{"formula": "(NH₄)₆Sb₄(SO₄)₃F₁₂", "sg": "P3", "xc": "HSE", "remark": "it relaxed far from the starting structure", "conventional cell volume [Å³]": 1997, "number of formula units Z": 3, "volume per atom [Å³]": 10.91}
{"formula": "Ru-Rh-Co-Al compound Ru₂RhCoAl₄", "sg": "Cmmm", "xc": "PET-OMat-S (machine-learned potential)", "conventional cell volume (16 atoms) [Å³]": 209.8, "volume per atom [Å³]": 13.11}
{"formula": "ordered YSc₀.₅In₀.₅N₂", "sg": "I4̄m2", "xc": "PET-MAD-S 1.6 (machine-learned potential)", "conventional cell volume [Å³]": 214.4, "number of atoms in the cell": 16}
{"formula": "Au-Ag compound AuAg", "sg": "P6̄m2", "xc": "GGA-PBE", "conventional cell volume [Å³]": 35.69, "number of formula units Z": 1}
{"formula": "nickel silicide (Ni₅Si)", "sg": "C2/m", "xc": "SevenNet-l3i5 (machine-learned potential)", "conventional cell volume (Z = 2) [Å³]": 128.9, "volume per atom [Å³]": 10.75}
{"formula": "HgSiO₃", "sg": "C2/m", "xc": "MACE-MPA-0 (machine-learned potential)", "conventional cell volume (20 atoms) [Å³]": 244.5}
{"formula": "palladium tantalum niobium sulfide (PdTaNbS₆)", "sg": "Cm", "xc": "PBE+D3(BJ)", "conventional cell volume (Z = 2) [Å³]": 333.9}
{"formula": "zirconium ruthenium platinum silicide (ZrRuPtSi₂)", "sg": "I4̄m2", "xc": "SevenNet-0 (machine-learned potential)", "conventional cell volume (10 atoms) [Å³]": 158.6}
{"formula": "indium tungsten oxide (In₂WO₆)", "sg": "P4₂/mnm", "xc": "HSE", "conventional cell volume [Å³]": 220.9, "number of formula units Z": 2}
{"formula": "Y4CNS2", "sg": "P2/m", "xc": "OFR2", "conventional cell volume [Å³]": 143.2, "number of atoms in the cell": 8}
{"formula": "PbSiGe₆", "sg": "I4̄", "xc": "r2SCAN+SOC", "conventional cell volume (Z = 2) [Å³]": 388.6, "volume per atom [Å³]": 24.29}
{"formula": "ScAlCO", "sg": "R3̄m", "xc": "GGA-PBEsol", "conventional cell volume (hexagonal axes, Z = 6) [Å³]": 275.4}
{"formula": "SnGe₃Se₄", "sg": "Pm", "xc": "rev-vdW-DF2", "conventional cell volume [Å³]": 196.3, "number of formula units Z": 1, "volume per atom [Å³]": 24.54}
{"formula": "elpasolite Cs₂NaLuF₆", "xc": "GGA-PBEsol", "conventional cell volume (40 atoms) [Å³]": 717.2}
{"formula": "Sn-Pb compound Sn₇Pb", "sg": "P4̄3m", "xc": "SG4", "conventional cell volume [Å³]": 284.7, "number of formula units Z": 1}
{"formula": "Hf3TaAl2C2", "sg": "P3m1", "xc": "r²SCAN", "conventional cell volume (Z = 1) [Å³]": 127.0}
{"formula": "calcium zinc germanide (Ca₃Zn₂Ge₃)", "sg": "Cmcm", "xc": "r²SCAN", "conventional cell volume (32 atoms) [Å³]": 686.4}
{"formula": "AlSb₇(PO₄)₈", "sg": "Cm", "xc": "rev-vdW-DF2", "conventional cell volume [Å³]": 1324, "number of formula units Z": 2}
{"formula": "NaAg2BiCl6", "sg": "R3", "xc": "PET-OMat-S (machine-learned potential)", "conventional cell volume (hexagonal axes, Z = 3) [Å³]": 812.8}
{"formula": "Fe2BiSbO8", "sg": "Immm", "xc": "MACE-MPA-0 (machine-learned potential)", "conventional cell volume (Z = 2) [Å³]": 290.1}
{"formula": "Cd₂TeSe", "sg": "R3m", "xc": "GGA-PBEsol", "conventional cell volume (hexagonal axes) [Å³]": 373.9, "number of formula units Z": 3}
{"formula": "titanium orthosilicate", "sg": "I4̄m2", "xc": "rigid-ion Morse (force field)", "conventional cell volume [Å³]": 122.1, "number of atoms in the cell": 12, "volume per atom [Å³]": 10.17}
{"formula": "Sc-Au-Zn compound Sc₃Au₂Zn₃", "sg": "P6̄2m", "xc": "r2SCAN+SOC", "conventional cell volume [Å³]": 150.1, "number of formula units Z": 1}
{"formula": "SnF₂·H₂O", "sg": "Cm", "xc": "r2SCAN+rVV10", "conventional cell volume (Z = 2) [Å³]": 155.4}
{"formula": "TiBiLa2O6", "sg": "R3", "xc": "CHGNet 0.3.0 (machine-learned potential)", "conventional cell volume (hexagonal axes) [Å³]": 479.2, "number of formula units Z": 3}
{"formula": "fluorite cadmium(II) fluoride", "sg": "Fm3̄m", "xc": "LDA", "conventional cell volume (Z = 4) [Å³]": 150.1, "volume per atom [Å³]": 12.51}
{"formula": "Fe-Co-Pt-Ni compound FeCoPtNi", "sg": "P2/m", "xc": "SevenNet-l3i5 (machine-learned potential)", "conventional cell volume (Z = 1) [Å³]": 49.71, "volume per atom [Å³]": 12.43}
{"formula": "AgGaTe2", "sg": "I-42d", "xc": "LDA", "conventional cell volume [Å³]": 461.3, "number of formula units Z": 4}
{"formula": "hafnium phosphide (Hf₃P₄)", "sg": "R3̄m", "xc": "r2SCAN+rVV10", "conventional cell volume (hexagonal axes) [Å³]": 404.0, "number of formula units Z": 3, "volume per atom [Å³]": 19.24}
{"formula": "Li₆TiW(O₂)₈", "sg": "C2/m", "xc": "r²SCAN", "conventional cell volume [Å³]": 439.2, "number of formula units Z": 2, "volume per atom [Å³]": 9.150}
{"formula": "SrCaLa₂CoTe₂O₁₂", "sg": "R3", "xc": "r2SCAN+rVV10", "conventional cell volume (hexagonal axes, 57 atoms) [Å³]": 724.1, "volume per atom [Å³]": 12.70}
{"formula": "indium oxychloride", "sg": "R3m", "xc": "r2SCAN+rVV10", "conventional cell volume (hexagonal axes, Z = 3) [Å³]": 159.6}